Computed values

BiGa2AlSe6 (C2/c), at 300 K by r2SCAN+rVV10 -> lattice thermal conductivity (kL) 0.95 W/(m·K), isotopically pure κph 0.96 W/(m·K), lattice thermal conductivity κL for 100 nm grains 0.75 W/(m·K), thermal diffusivity α (lattice only) 0.69 mm²/s, CV 1.37 MJ/(m³ K), heat-capacity-weighted phonon–phonon linewidth in per cent of frequency 2.0
langasite-type Ba₃Fe₃NbSi₂O₁₄, for T = 300 K by r2SCAN+U -> lattice thermal conductivity (kL) 2.0 W/(m·K), isotopically pure κph 2.1 W/(m·K), lattice thermal conductivity κL for 100 nm grains 1.7 W/(m·K), thermal diffusivity α (lattice only) 0.96 mm²/s, CV 2.13 MJ/(m³ K), heat-capacity-weighted phonon–phonon linewidth in per cent of frequency 3.2
MnZrSe₃ (P2₁/m), for T = 600 K by r2SCAN+rVV10 -> lattice thermal conductivity along the a axis 0.65 W/(m·K), κ_lat (b axis) 1.2 W/(m·K), lattice thermal conductivity κl in the c direction 0.86 W/(m·K)
ordered BaSe₀.₅S₀.₅ (Pmmn), for T = 600 K by r2SCAN+rVV10 -> lattice thermal conductivity (kL) 2.6 W/(m·K), isotopically pure κph 2.6 W/(m·K), lattice thermal conductivity κL for 100 nm grains 1.8 W/(m·K), thermal diffusivity α (lattice only) 2.1 mm²/s, CV 1.20 MJ/(m³ K), heat-capacity-weighted phonon–phonon linewidth in per cent of frequency 4.3
AgSiBO₄ (I4̄), for T = 300 K by r2SCAN -> lattice thermal conductivity (kL) 7.7 W/(m·K), isotopically pure κph 7.8 W/(m·K), lattice thermal conductivity κL for 100 nm grains 5.6 W/(m·K), thermal diffusivity α (lattice only) 3.4 mm²/s, CV 2.28 MJ/(m³ K), heat-capacity-weighted phonon–phonon linewidth in per cent of frequency 1.8
CaCu₂O₃ (Pmmn), for T = 300 K by r2SCAN -> lattice thermal conductivity along the a axis 10 W/(m·K), κ_lat (b axis) 9.6 W/(m·K), lattice thermal conductivity κl in the c direction 3.6 W/(m·K)
SrCa₂SbN (P4/mmm), for T = 600 K by r2SCAN -> lattice thermal conductivity along the a axis 2.2 W/(m·K), κ_lat (b axis) 2.2 W/(m·K), lattice thermal conductivity κl in the c direction 1.7 W/(m·K)
RbNaS (P4/nmm), for T = 300 K by r2SCAN+rVV10 -> lattice thermal conductivity (kL) 2.0 W/(m·K), isotopically pure κph 2.0 W/(m·K), lattice thermal conductivity κL for 100 nm grains 1.5 W/(m·K), thermal diffusivity α (lattice only) 1.4 mm²/s, CV 1.45 MJ/(m³ K), heat-capacity-weighted phonon–phonon linewidth in per cent of frequency 3.4